Simulation summary

HfZrTiAl (I$\bar{4}$m2, No. 119) was studied in DFT-r2SCAN, where its magnitude of the spin contribution to the titanium magnetic moment in the presence of SOC equals 0.34 μ_B.
Sb$_{3}$AsS$_{6}$ (Pmc2$_{1}$, No. 26) was studied in r²SCAN+rVV10, where its Δa/a$_{0}$ in percent at a ΔV/V$_{0}$ of 1% equals 0.04, its percent change in lattice parameter b per 1% change in volume equals 0.37 and its percent c-axis strain at 1% volumetric strain equals 0.59.